crystal & symmetry & method & remark & result \\
\hline
trigonal CrCoTe2 & P-3m1 & PBEsol & another spin order may be lower & total spin moment 4.73 μB/formula unit \\
Cs2CuO2 & Ibam & r2SCAN & the magnetic order is undecided & total spin moment 1.0 μB per formula unit \\
hexagonal ReTc3 & P6_3/mmc & r2SCAN & - & magnetic moment 0.00 μB/formula unit \\
Zr4MoBeSi2 & I4/mcm & r2SCAN & - & magnetic moment 0.79 μB per formula unit \\